Simulation summary

DFT (r2SCAN) predicts that LaFe4P12 (Im-3) has a theoretical density of 5.13 g/cm^3, a decomposition energy (negative if stable) of -2 meV atom⁻¹, a cohesive energy of 4.28 eV per atom and a density of states at the Fermi level of 0.41 per eV per atom. Experimentally, LaFe4P12 (Im-3) has a density of 5.08 g/cm³ (X-ray density, X-ray diffraction).
DFT (r2SCAN) gives O8 Sc4 Si1 (C2/m) a theoretical density of 3.791 g/cm^3, a mean nearest-neighbour (NN) spacing of 1.913 Å, a unit-cell edge length a of 12.65 Å, a b of 3.069 Å, a c-axis length of 9.441 Å and a β angle of the conventional unit cell of 126.6 °.
DFT (r2SCAN) predicts that magnesium sulfate (MgSO4) (Pnma) has a theoretical density of 2.93 g/cm^3, a decomposition energy (negative if stable) of 5 meV atom⁻¹ and a cohesive energy of 4.79 eV per atom. Measurements on MgSO4 (phase not stated) find a density of 2.96 g/cm³ and a cohesive energy of 4.668 eV per atom (from formation enthalpy).
r2SCAN+rVV10 gives non-crystalline As–Sb–Te (28 at.% As, 27 at.% Sb and 45 at.% Te) (remark: a learned potential made the glass) a density (d) of 5.732 g/cm^3, a Young's modulus of 25.033 GPa, a ⟨CN⟩ of 2.683, a bond length averaged over all bonds of 2.763 Å and a formation energy per atom of 0.053 eV per atom.
DFT (r2SCAN) predicts that Ag2 Cl6 Li1 P1 (R3) has a theoretical density of 2.369 g/cm^3, a mean nearest-neighbour (NN) spacing of 2.204 Å, a unit-cell edge length a of 7.050 Å, a c-axis length of 22.78 Å and an average P-site bond length (6 nearest neighbors) of 2.777 Å.
DFT (r2SCAN) gives calcium magnesium oxide (CaMg3O4) (Cmmm) a theoretical density of 3.51 g/cm^3, a decomposition energy (negative if stable) of 97 meV atom⁻¹ and a cohesive energy of 5.26 eV per atom.
DFT (r2SCAN) predicts that a-Fe–Zr–B (78 at.% Fe, 7 at.% Zr and 15 at.% B) (remark: a learned potential made the glass) has a mass per unit volume of 7.34 g/cm^3.
r2SCAN+rVV10 predicts that FeAsO4 (P3121) has a theoretical density of 3.82 g/cm^3, a decomposition energy (negative if stable) of 57 meV atom⁻¹ and a cohesive energy of 4.69 eV per atom. In the lab, FeAsO4 (monoclinic, P21/c) shows a density of 4.32 g/cm³ (single crystal, specific gravity).
DFT (r2SCAN) predicts that monoclinic double perovskite barium neodymium niobate (C2/m) has a theoretical density of 6.36 g/cm^3. When Ba2NdNbO6 (Fm-3m) is measured, the density is 6.534 g/cm³.
DFT (r2SCAN) predicts that a-Mo–W–Hf–Al (49 at.% Mo, 20 at.% W, 18 at.% Hf and 13 at.% Al) (remark: a learned potential made the glass) has a density (d) of 11.642 g/cm^3, a ⟨CN⟩ of 12.72, a bond length averaged over all bonds of 2.916 Å and a formation energy per atom of 0.138 eV per atom.
a learned potential gives non-crystalline Ge–Si–Sb–Te–S (10 at.% Ge, 13 at.% Si, 10 at.% Sb, 34.8 at.% Te and 32.2 at.% S) a mass per unit volume of 3.937 g/cm^3, a number density of atoms of 30.448 atoms/nm³ and a ⟨r⟩ of 2.681.
DFT (r2SCAN) predicts that Al4SnSiS2 (I-4) has a theoretical density of 2.856 g/cm^3, a mean nearest-neighbour (NN) spacing of 2.448 Å, a unit-cell edge length a of 5.673 Å, a c-axis length of 11.52 Å and an average S-site bond length (4 nearest neighbors) of 2.435 Å.